Simulation summary

We ran PET-MAD-S 1.6 (machine-learned potential) on Cs<sub>4</sub>AuI<sub>2</sub>Cl (P-1) and found that its unit cell volume is 826.8 Å³ and its number of formula units Z is 2.